r2SCAN+rVV10 predicts that Mg3BiSb (0001) (P3m1) (top layer a half-occupied layer of Mg, then Sb and, on the other side, top layer a half-occupied layer of Mg, then Bi) has an averaged surface energy E_surf of 0.49 J/m^2 and a mean direction-averaged surface stress (tensile positive) of -1.0 N/m. DFT (r2SCAN) gives Li2Au5Cd (I4/mmm) a principal EFG component V_zz at the Li site of 0.06 ×10²¹ V/m², a lithium electric field gradient (EFG) asymmetry parameter of 0.28, an absolute value of eQV_zz/h at the lithium nucleus of 0.060 MHz, a highest zero-field quadrupole resonance frequency of the Li nuclei of 0.030 MHz, a principal EFG component V_zz at the Cd site of -4.85 ×10²¹ V/m² and a cadmium electric field gradient (EFG) asymmetry parameter of 0.00. In the lab, MgNb2O6 (Pbcn) shows a density of 5.04 g/cm³ (columbite). DFT (r2SCAN) predicts that columbite-type magnesium metaniobate has a hull distance of 0.0 meV atom⁻¹, a cohesive energy of 6.51 eV per atom and a crystal density of 4.98 g/cm³. r2SCAN+SOC predicts that the (100) surface of RbAgHgTe2 (C2/m) (20.6 Å film) (remark: doubtful: it includes the strain energy of another functional's geometry) has a surface energy γ of 0.16 J/m^2. r2SCAN+rVV10 predicts that P42/m PdS(001) on P-4m2 HgCdTe2(001) [zincblende (100)] has a work of separation W_sep of 0.72 J/m^2, a minimum interfacial distance of 2.39 angstrom and a dipole-induced potential shift at the interface of 0.91 eV. DFT (r2SCAN) predicts that melt-quenched amorphous HfO2–BaO–Al2O3–Ta2O5 (51.7 mol% HfO2, 33.3 mol% BaO, 10.9 mol% Al2O3, 4 mol% Ta2O5) (remark: a learned potential made the glass) has a static dielectric constant ε_0 of 15.582. In the lab, Pb7Bi4Se13 (C2/m) shows a band gap of 0.29 eV (monoclinic). hybrid DFT (HSE06) predicts that Pb7Bi4Se13 (C2/m) has a calculated energy band gap of 0.95 eV. DFT (r2SCAN) gives BaMnN3 (Cmcm) (remark: has imaginary modes; may be too low, without LO-TO splitting) a maximum phonon wavenumber of 1384 1/cm. HSE06+SOC predicts that holes in 2H-copper(I) gallium oxide has a highest power factor normalised by the relaxation time at 300 K of 48 ×10¹⁰ W/(m K² s), a highest power factor normalised by the relaxation time at 600 K of 86 ×10¹⁰ W/(m K² s) and a highest power factor normalised by the relaxation time at 900 K of 110 ×10¹⁰ W/(m K² s). hybrid DFT (HSE06) gives gadolinium at the zinc position (Gd_{Zn}) in MgZn3S4 (I-42m) (Wyckoff position 4d (0, 0.5, 0.25)) (remark: further charges may be stable; 4f levels left out) a (1-/1+) charge transition level above the VBM of 3.53 eV and a (1-/1+) charge transition level below the CBM of 0.08 eV. DFT (r2SCAN) predicts that a (12-3)-oriented surface of FrRb11(OCN)11(SeCN) (P1) has a surface energy γ of 0.16 J/m^2. DFT (r2SCAN) predicts that UFeS3 (Cmcm) (+1.6% uniaxial deformation along [001]) (remark: doubtful: it relaxed to a cell whose proportions differ from the given one's by over 8%) has a total magnetic moment per atom of 1.20 μB per atom. r2SCAN+rVV10 predicts that BaCaBiH (P4/nmm) has an energy separation between the two highest valence bands of 0.00 eV. DFT (r2SCAN) predicts that IrPtSn2 (Pmma) has a N_5d(E_F) of Pt in states/(eV·Pt atom) of 0.21, a N_5d(E_F) of Ir in states/(eV·Ir atom) of 0.44, a N_5s(E_F) of Sn in states/(eV·Sn atom) of 0.051 and a N_5p(E_F) of Sn in states/(eV·Sn atom) of 0.30. DFT (r2SCAN) predicts that Ag2AuAlF6 (C2/m) has a principal EFG component V_zz at the Ag site of -6.98 ×10²¹ V/m², a silver electric field gradient (EFG) asymmetry parameter of 0.67, a principal EFG component V_zz at the Al site of 2.24 ×10²¹ V/m², an aluminum electric field gradient (EFG) asymmetry parameter of 0.03, an absolute value of eQV_zz/h at the aluminum nucleus of 7.96 MHz and a highest zero-field quadrupole resonance frequency of the Al nuclei of 2.39 MHz. DFT (PBEsol) gives L21 Co2FeAl (-1.2% uniaxial deformation along [001]) a mean atomic volume of 11.1 A^3/atom.